Task: estimate the r2SCAN+rVV10 result for trigonal Li2PaBr6 (P-31m, trigonal).
Answer: electron effective mass m* 17.00 m₀

Task: estimate the PET-MAD-S 1.6+D3(BJ) (machine-learned potential) result for monoclinic Cs2RbInF4 (P2/m, monoclinic).
Answer: isotropic shear modulus μ (Hill approximation) 11.78 GPa, VRH Young's modulus 31.42 GPa, Poisson's ratio νH in the Hill approximation 0.333, longitudinal sound speed in the polycrystalline material 3.160 km/s, vt (polycrystal) 1.580 km/s and θD from the mean sound velocity 183.3 K

Q: What does DFT (r2SCAN) give for cubic Ta6MnGa (Pm-3, cubic)?
A: The NN Ta–Ta separation is 2.54 Å, the distance between the nearest tantalum and manganese atoms is 2.87 Å and the distance between the nearest tantalum and gallium atoms is 2.88 Å.

Task: estimate the r2SCAN+rVV10 result for monoclinic KNaNpSe3 (P21/m, monoclinic).
Answer: splitting between the top valence band and the next same-spin band 0.03 eV

Task: estimate the DFT (r2SCAN) result for Sr3Pd7B2 (R-3m).
Answer: ħΩ_p 2.7 eV, square root of the mean-square Fermi velocity 0.48 ×10⁶ m/s, total density of states at EF (spin up + spin down) 0.22 per eV per atom, electron–phonon coupling constant λ 0.16, electron-phonon coupling parameter for transport 0.15 and phonon energy ħω where cumulative λtr(ω) reaches λtr/2 15 meV

Task: estimate the DFT (r2SCAN) result for Y2Rh (Pnma) (no spin).
Answer: volume per atom 24.6 Å³ per atom

Q: What does r2SCAN+rVV10 with HSE06 band edges give for orthorhombic YCrO3 (100) on top of SiC (110) (F-43m)?
A: The valence band offset of the film with respect to the substrate is -1.75 eV and the conduction band offset of the film with respect to the substrate is 0.455 eV.

Q: What does r2SCAN+rVV10 and r2SCAN give for tetragonal Cu2MgSnTe4 (I-42m, tetragonal)?
A: The strongest infrared line wavenumber is 238 1/cm, the integrated molar absorption coefficient of the strongest IR band is 474 km/mol, the total infrared absorption intensity is 985 km/mol and the highest polar longitudinal optical phonon frequency is 281 1/cm.

Q: What does DFT (r2SCAN) give for monoclinic Ag8In2Al (C2/m, monoclinic)?
A: The volume per atom is 18.5 Å³ per atom.

Task: estimate the hybrid DFT (HSE06) result for hexagonal HfTi2 (P-62m, hexagonal).
Answer: density of states within about 0.2 eV of the Fermi energy 0.533 states/eV per atom

Q: What does DFT (r2SCAN) give for hexagonal MgZnSe2 (P-6m2, hexagonal) (+3% uniaxial strain along [0001]) (remark: without LO-TO splitting)?
A: The highest phonon wavenumber at q = 0 (without LO–TO splitting) is 340 1/cm.

Q: What does r2SCAN+rVV10 give for C9H11FN6O2 (P-1)?
A: The energy above hull (E_hull) is 151 meV/atom, the energy of cohesion is 4.85 eV per atom and the ρ is 1.61 g/cm^3.

Q: What does r2SCAN+rVV10 give for SbOF3 (P-1)?
A: The rigidity modulus is 11.8 GPa, the Young's modulus E is 30.6 GPa, the negative ratio of transverse to axial strain is 0.30, the ρ is 4.23 g/cm^3, the bulk modulus −V(∂P/∂V) is 17.4 GPa and the universal anisotropy index A^U is 3.6.

Task: estimate the r2SCAN with HSE06 band edges result for W on V's site in Sr2V2O7 (C2/m) (in the growth that favours it most).
Answer: defect formation energy ΔHD,q (q = 0, EF = EV) 2.22 eV

Q: What does r2SCAN+U shifted to the HSE06 gap give for tetragonal Mg30NbVO32 (P4/mmm, tetragonal)?
A: The calculated onset–gap separation (E_onset − E_gap) is 1.99 eV, the photon energy at which the direct absorption coefficient reaches 10 μm⁻¹ is 6.58 eV, the α_direct at λ = 589 nm is 0.00 per μm and the ideal solar cell efficiency for a 0.5 μm thick absorber with direct absorption only is 0.2 %.

Q: What does hybrid DFT (HSE06) give for orthorhombic BaSnZnSb2 (Cmc21, orthorhombic)?
A: The frequency of the lowest Γ-point optical mode (negative values denote imaginary frequencies) is 43.30 1/cm.